DFT results

* orthorhombic Mg3HgSe4 [No. 31]: r2SCAN powder d_eff 8.56 pm/V, d_max for E(2ω) ∥ E(ω) 16.1 pm/V, Miller's rule coefficient Δ 0.118 pm/V
* monoclinic Ba2(TeO2)(TeO3) [No. 6]: r2SCAN powder d_eff 5.28 pm/V, d_max for E(2ω) ∥ E(ω) 11.7 pm/V, Miller's rule coefficient Δ 0.213 pm/V
* tetragonal AgInGeSe4 [No. 82]: r2SCAN powder d_eff 40.0 pm/V, d_max for E(2ω) ∥ E(ω) 54.7 pm/V, Miller's rule coefficient Δ 0.177 pm/V
* ferroelectric orthorhombic ZrO2: r2SCAN powder d_eff 5.23 pm/V, d_max for E(2ω) ∥ E(ω) 9.82 pm/V, Miller's rule coefficient Δ 0.079 pm/V
* orthorhombic MgCdTe2 [No. 26]: r2SCAN powder d_eff 15.2 pm/V, d_max for E(2ω) ∥ E(ω) 30.1 pm/V, Miller's rule coefficient Δ 0.123 pm/V
* Ca2MgAs2 [Cmc21]: r2SCAN powder d_eff 7.65 pm/V, d_max for E(2ω) ∥ E(ω) 13.3 pm/V, Miller's rule coefficient Δ 0.025 pm/V
* monoclinic InAlTe3 [No. 9]: r2SCAN powder d_eff 96.0 pm/V, d_max for E(2ω) ∥ E(ω) 202 pm/V, Miller's rule coefficient Δ 0.253 pm/V
* rhombohedral In7S10 [No. 155]: r2SCAN powder d_eff 3.11 pm/V, d_max for E(2ω) ∥ E(ω) 4.50 pm/V, Miller's rule coefficient Δ 0.036 pm/V